Cd2Si in Fm-3m
functional: PET-OMAD-S (machine-learned potential)
cell volume (12 atoms): 257.6 Å³

NaMgF3 in Pnma
functional: vdW-DF3-opt2
cell volume: 226.4 Å³
number of formula units Z: 4
volume per atom: 11.32 Å³

cubic perovskite MgCsF₃
functional: r²SCAN
cell volume (5 atoms): 73.75 Å³

NiPt₂Fe in P4/mmm
functional: GGA-PBEsol
cell volume (4 atoms): 52.77 Å³

Ni₂ZrSi₂ in Fmmm
functional: r²SCAN
cell volume: 271.2 Å³
number of atoms in the cell: 20

Bi₂SnMg in I-42d
functional: r²SCAN
cell volume: 602.4 Å³
number of formula units Z: 4
volume per atom: 37.65 Å³

Ti₂ZnMnO₆ in R3
functional: GGA-PBE
cell volume (hexagonal axes, 30 atoms): 324.6 Å³

Ni₂MnVSb₂ in R3m
functional: r²SCAN
cell volume (hexagonal axes, 18 atoms): 304.9 Å³

ordered AlP₀.₅Sb₀.₁₂₅As₀.₃₇₅ in R3m
functional: GGA-PBEsol
cell volume (hexagonal axes, 48 atoms): 1074 Å³

ZnSc₂Si in P2₁/m
functional: r²SCAN
cell volume: 151.8 Å³
number of formula units Z: 2

zinc-blende BP in F-43m
functional: CHGNet 0.3.0 (machine-learned potential)
cell volume: 93.64 Å³
number of atoms in the cell: 8
volume per atom: 11.71 Å³

MoLi₂O₄ in I-42d
functional: r²SCAN
cell volume (28 atoms): 348.3 Å³

ordered Mg₂Sn₀.₅Ge₀.₅S₃ in P-3m1
functional: HSE06+D3
cell volume: 220.3 Å³
number of atoms in the cell: 12

Ni3RhZn in P21/m
functional: r²SCAN
cell volume (10 atoms): 117.2 Å³
volume per atom: 11.72 Å³

ZnBa₂As₂ in Ibam
functional: PET-MAD-S 1.6+D3(BJ) (machine-learned potential)
cell volume (20 atoms): 597.1 Å³

W₃N₅ in Cm
functional: r²SCAN
cell volume: 995.5 Å³
number of atoms in the cell: 96

AlGa₂InN₂As₂ in Pm
functional: HSE
cell volume: 138.5 Å³
number of formula units Z: 1

AlLiSi₂N₄ in I-4
functional: PBE+D3(BJ)
cell volume: 154.8 Å³
number of atoms in the cell: 16

Zn₂Cd₄SeS₃Te₂ in Cm
functional: GGA-PBEsol
cell volume (24 atoms): 633.1 Å³

(C₂H₈N)₂(Br₂)Cl₂ in C2/m
functional: r2SCAN+rVV10
cell volume (52 atoms): 566.3 Å³
volume per atom: 10.89 Å³

Mn₃Zr₃N in Fd-3m
functional: r²SCAN
cell volume (112 atoms): 1799 Å³

Ir₄Fe₂Y₃ in P-1
functional: r²SCAN
cell volume (18 atoms): 314.1 Å³

In₂Mg₆Ba in P4/mmm
functional: r²SCAN
cell volume: 240.1 Å³
number of formula units Z: 1
volume per atom: 26.68 Å³

PtHfS₄ in C2/m
functional: r2SCAN+D3(BJ)
cell volume: 503.1 Å³
number of formula units Z: 4
volume per atom: 20.96 Å³